| formula | functional | remark | result |
|---|---|---|---|
| Mg-doped GaP (10^16.8 cm⁻³) grown at 620 °C with an anion share of 0.8 | VASP (PBEsol) | - | log10 of the holes per cm³ 16.79; acceptor level 0.0392 eV; supersaturation -0.439 eV |
| cadmium-doped InSe containing 20 mol% GaSe, with a dopant concentration of 10^17.6 cm⁻³, grown at 650 °C and anion share 0.78 | VASP (PBEsol with hybrid band edges) | an upper limit | log10 of the holes per cm³ 0.0000 |
| AlAs grown in a hydrogen ambient (10^−1 bar, 900 °C, anion share 0.7) with Be at a doping level of 10^20 cm⁻³ and given a post-growth anneal at 400 °C | VASP (PBEsol) | - | log10 of the holes per cm³ 20.00; acceptor level 0.0578 eV; supersaturation -0.129 eV |
| Al-doped 4H-SiC (10^20.25 cm⁻³) grown at 2200 °C with an anion share of 1 | VASP (PBEsol with hybrid band edges) | - | log10 of the holes per cm³ 17.90; acceptor level 0.354 eV; log10 of the compensating charge per cm³ 17.99; supersaturation -0.0853 eV |
| Nb-doped WS2 (10^20.7 cm⁻³) grown at 1100 °C with an anion share of 0.55 | Our DFT code (r2SCAN) | - | log10 of the holes per cm³ 20.70; acceptor level 0.110 eV; log10 of the solubility per cm³ 20.73; supersaturation -0.0198 eV |
| silicon with gallium and phosphorus concentrations of 10^19.65 and 10^16 cm⁻³ respectively, grown at 1200 °C under a hydrogen partial pressure of 10^−4 bar and post-annealed at 600 °C | VASP (PBEsol) | - | log10 of the holes per cm³ 19.65; acceptor level 0.0362 eV; log10 of the solubility per cm³ 20.35; supersaturation -0.258 eV |
| ZnTe–MgTe alloy (5% MgTe) doped with Li to 10^18 cm⁻³, grown at 500 °C, anion share 0.4 and a hydrogen partial pressure of 10^−1 bar, with a post-growth anneal at 450 °C | VASP (PBEsol) | - | log10 of the holes per cm³ 17.84; log10 of the compensating charge per cm³ 15.76; supersaturation -0.322 eV |
| ZnTe grown in a hydrogen ambient (10^0 bar, 1000 °C, anion share 0.2) with P at a doping level of 10^19.6 cm⁻³ and given a post-growth anneal at 400 °C | VASP (PBEsol with hybrid band edges) | - | log10 of the holes per cm³ 19.55; log10 of the compensating charge per cm³ 18.66; log10 of the solubility per cm³ 19.41; supersaturation 0.0946 eV |
| Cd-doped InSe (10^18 cm⁻³) grown at 650 °C with an anion share of 1 | Our DFT code (r2SCAN) | - | log10 of the holes per cm³ 17.78; acceptor level 0.0587 eV; log10 of the compensating charge per cm³ 15.06; supersaturation 0.0972 eV |
| Cd-doped GaSe (10^17.5 cm⁻³) grown at 900 °C with an anion share of 1 | VASP (PBEsol) | - | log10 of the holes per cm³ 17.26; acceptor level 0.0635 eV; supersaturation -0.233 eV |
| Ta-doped WSe2 (10^20.7 cm⁻³) grown at 900 °C with an anion share of 0.6 | HSE06 defect energies with mass action | - | log10 of the holes per cm³ 20.70; log10 of the solubility per cm³ 20.84; supersaturation -0.0855 eV |
| GaSb grown in a hydrogen ambient (10^−0.5 bar, 700 °C, anion share 0.9) with Be at a doping level of 10^19.75 cm⁻³ and given a post-growth anneal at 550 °C | HSE (33% exact exchange) defect energies in mass action | - | log10 of the holes per cm³ 19.75; log10 of the compensating charge per cm³ 17.12; log10 of the solubility per cm³ 20.23; supersaturation -0.246 eV |